We ran r²SCAN on KBBF (R32) and found that its powder d is 0.37 pm/V, its largest d with pump and harmonic polarised alike is 0.54 pm/V and its Miller ratio is 0.246 pm/V. We ran r²SCAN on ordered SnSe0.5S1.5 (Cm) and found that its powder d is 5.36 pm/V, its largest d with pump and harmonic polarised alike is 7.86 pm/V and its Miller ratio is 0.022 pm/V. When selenium dioxide (P212121) is calculated with r²SCAN, the powder d is 4.44 pm/V, the largest d with pump and harmonic polarised alike is 6.07 pm/V and the Miller ratio is 0.160 pm/V. We ran r²SCAN on Ba5Bi2O10 (Cc) and found that its powder d is 6.57 pm/V, its largest d with pump and harmonic polarised alike is 10.4 pm/V and its Miller ratio is 0.220 pm/V.